[r2SCAN] Ca3Ni7B2 (No. 166), (10-11) slab, terminated by half a plane of Ca over Ni, Ca and B: isotropic part of the surface stress tensor (positive for tension) = 2.1 N/m
[r2SCAN] Ca2LaAg2Al7 (R-3m), (10-11) surface, ending in half a plane of La over Al: isotropic part of the surface stress tensor (positive for tension) = 1.1 N/m
[r2SCAN+U] MnSe2O5 (C2/c), (001) surface, ending in Se over O: isotropic part of the surface stress tensor (positive for tension) = 1.2 N/m
[r2SCAN] Ti2NbBi (P4/mmm), (100) surface, ending in half a plane of Ti over NbBi: isotropic part of the surface stress tensor (positive for tension) = 0.3 N/m
[r2SCAN+rVV10] Ag2SnTe3 (No. 36), (1 1 0) slab, terminated by AgSnTe2 over Ag2Te2: isotropic part of the surface stress tensor (positive for tension) = 0.4 N/m
[r2SCAN+rVV10] Zn2P2S6 (No. 12), (0 1 0) slab, terminated by ZnS2 over P2S2: isotropic part of the surface stress tensor (positive for tension) = 0.2 N/m
[r2SCAN] BaAl2Si2 (No. 139), (0 0 1) slab, terminated by half a plane of Ba over Si: isotropic part of the surface stress tensor (positive for tension) = 0.3 N/m
[r2SCAN] Sr3Au2 (No. 148), (10-11) slab, terminated by Au over Sr: isotropic part of the surface stress tensor (positive for tension) = 0.1 N/m
[r2SCAN] Y3RuPd2 (No. 123), (1 0 0) slab, terminated by half a plane of Y over RuPd2: isotropic part of the surface stress tensor (positive for tension) = 1.0 N/m
[r2SCAN] Cu4Si (I4/m), (121) surface, ending in Cu4Si over Cu4Si: isotropic part of the surface stress tensor (positive for tension) = 3.0 N/m
[r2SCAN+rVV10] DyScSb (No. 129), (0 0 1) slab, terminated by Dy over Sb: isotropic part of the surface stress tensor (positive for tension) = 0.3 N/m
[r2SCAN] SmRu2B2 (Fddd), (010) surface, ending in B over SmRu2: isotropic part of the surface stress tensor (positive for tension) = 2.9 N/m